First-principles data

Task: estimate the r2SCAN result for NaBaP3O9 (P2_12_12_1).
Answer: main component V_zz of the EFG tensor at Na -0.93 ×10²¹ V/m², Na-site field-gradient asymmetry parameter 0.97, magnitude of C_Q(Na) 2.33 MHz, frequency of the uppermost Na NQR line 1.34 MHz, main component V_zz of the EFG tensor at Ba 7.43 ×10²¹ V/m² and Ba-site field-gradient asymmetry parameter 0.89

Task: estimate the r2SCAN result for TiV12Al3 (Pmmm).
Answer: main component V_zz of the EFG tensor at Ti -0.67 ×10²¹ V/m², Ti-site field-gradient asymmetry parameter 0.08, magnitude of C_Q(Ti) 3.99 MHz and frequency of the uppermost Ti NQR line 0.855 MHz

Task: estimate the r2SCAN result for ScFe3B4 (Cmcm).
Answer: main component V_zz of the EFG tensor at Sc 3.49 ×10²¹ V/m², Sc-site field-gradient asymmetry parameter 0.19, magnitude of C_Q(Sc) 18.6 MHz and frequency of the uppermost Sc NQR line 3.96 MHz

Task: estimate the r2SCAN+rVV10 result for C14H19NO5 (P1).
Answer: main component V_zz of the EFG tensor at N -8.85 ×10²¹ V/m², N-site field-gradient asymmetry parameter 0.12, magnitude of C_Q(N) 4.37 MHz and frequency of the uppermost N NQR line 3.41 MHz

Task: estimate the r2SCAN+rVV10 result for Mg(O2)F2 (C2/m).
Answer: main component V_zz of the EFG tensor at Mg 1.43 ×10²¹ V/m², Mg-site field-gradient asymmetry parameter 0.05, magnitude of C_Q(Mg) 6.89 MHz, frequency of the uppermost Mg NQR line 2.07 MHz, main component V_zz of the EFG tensor at O 14.3 ×10²¹ V/m² and O-site field-gradient asymmetry parameter 0.03

Task: estimate the r2SCAN+rVV10 result for CsTlVS3 (P-1).
Answer: main component V_zz of the EFG tensor at Cs 3.21 ×10²¹ V/m², Cs-site field-gradient asymmetry parameter 0.72, magnitude of C_Q(Cs) 0.266 MHz, frequency of the uppermost Cs NQR line 0.054 MHz, main component V_zz of the EFG tensor at Tl 10.1 ×10²¹ V/m² and Tl-site field-gradient asymmetry parameter 0.90

Task: estimate the r2SCAN result for Ni2Pt2SnSi (P4mm).
Answer: main component V_zz of the EFG tensor at Ni -2.41 ×10²¹ V/m², Ni-site field-gradient asymmetry parameter 0.93, magnitude of C_Q(Ni) 9.45 MHz, frequency of the uppermost Ni NQR line 5.36 MHz, main component V_zz of the EFG tensor at Sn -7.57 ×10²¹ V/m² and Sn-site field-gradient asymmetry parameter 0.00

Task: estimate the r2SCAN result for SrZnF4 (P2_1/c).
Answer: main component V_zz of the EFG tensor at Sr 5.84 ×10²¹ V/m², Sr-site field-gradient asymmetry parameter 0.26, magnitude of C_Q(Sr) 43.1 MHz, frequency of the uppermost Sr NQR line 7.14 MHz, main component V_zz of the EFG tensor at Zn 1.06 ×10²¹ V/m² and Zn-site field-gradient asymmetry parameter 0.96

Q: What does r2SCAN+rVV10 give for YSb2 (Pnma)?
A: The main component V_zz of the EFG tensor at Y is 1.26 ×10²¹ V/m² and the Y-site field-gradient asymmetry parameter is 0.17.

Q: What does r2SCAN give for CaAg(SO4)2 (P-1)?
A: The main component V_zz of the EFG tensor at S is -2.27 ×10²¹ V/m², the S-site field-gradient asymmetry parameter is 0.65, the magnitude of C_Q(S) is 3.80 MHz and the frequency of the uppermost S NQR line is 2.03 MHz.

Task: estimate the r2SCAN result for VNi3Pt (Cm).
Answer: main component V_zz of the EFG tensor at V 0.80 ×10²¹ V/m², V-site field-gradient asymmetry parameter 0.83, magnitude of C_Q(V) 1.01 MHz and frequency of the uppermost V NQR line 0.200 MHz

Task: estimate the r2SCAN result for NbPdGe (Pnma).
Answer: main component V_zz of the EFG tensor at Nb -2.27 ×10²¹ V/m², Nb-site field-gradient asymmetry parameter 0.59, magnitude of C_Q(Nb) 17.6 MHz, frequency of the uppermost Nb NQR line 2.84 MHz, main component V_zz of the EFG tensor at Pd -1.56 ×10²¹ V/m² and Pd-site field-gradient asymmetry parameter 0.72

Task: estimate the r2SCAN result for SrIrPdSi2 (I-4m2).
Answer: main component V_zz of the EFG tensor at Sr -3.52 ×10²¹ V/m², Sr-site field-gradient asymmetry parameter 0.00, magnitude of C_Q(Sr) 26.0 MHz, frequency of the uppermost Sr NQR line 4.33 MHz, main component V_zz of the EFG tensor at Pd 2.97 ×10²¹ V/m² and Pd-site field-gradient asymmetry parameter 0.00

Q: What does r2SCAN+U give for LiNbO3-type NiTiO3?
A: The main component V_zz of the EFG tensor at Ni is -0.23 ×10²¹ V/m², the Ni-site field-gradient asymmetry parameter is 0.00, the magnitude of C_Q(Ni) is 0.913 MHz, the frequency of the uppermost Ni NQR line is 0.457 MHz, the main component V_zz of the EFG tensor at Ti is 2.22 ×10²¹ V/m² and the Ti-site field-gradient asymmetry parameter is 0.00.

Q: What does r2SCAN+rVV10 give for Sr3BiSe4 (I4/mmm)?
A: The main component V_zz of the EFG tensor at Bi is 95.8 ×10²¹ V/m², the Bi-site field-gradient asymmetry parameter is 0.00, the magnitude of C_Q(Bi) is 977 MHz and the frequency of the uppermost Bi NQR line is 163 MHz.

Q: What does r2SCAN+U give for CaV4O8 (C2/m)?
A: The main component V_zz of the EFG tensor at Ca is -4.63 ×10²¹ V/m², the Ca-site field-gradient asymmetry parameter is 0.17, the magnitude of C_Q(Ca) is 4.56 MHz and the frequency of the uppermost Ca NQR line is 0.975 MHz.